DFT results

We ran r2SCAN meta-GGA on NiZnBi in P2_1/m and found that its computed band gap with spin-orbit coupling is 0.00 eV. We ran r2SCAN meta-GGA on NiUSe3 in Pnma and found that its computed band gap with spin-orbit coupling is 0.00 eV. When SrAu2SnGe in P4/nmm is calculated with r2SCAN meta-GGA, the computed band gap with spin-orbit coupling is 0.00 eV. We ran r2SCAN meta-GGA on VPt8 in I4/mmm and found that its computed band gap with spin-orbit coupling is 0.00 eV. When NiAuBi4 in C2/c is calculated with r2SCAN+rVV10, the computed band gap with spin-orbit coupling is 0.00 eV. When La2RhPt4Sn3 in P-4m2 is calculated with r2SCAN meta-GGA, the computed band gap with spin-orbit coupling is 0.00 eV. We ran r2SCAN+rVV10 on Eu2GaI in P21/m and found that its computed band gap with spin-orbit coupling is 0.00 eV. When Ba3P3I2 in Pnma is calculated with HSE06 hybrid DFT, the computed band gap with spin-orbit coupling is 0.00 eV.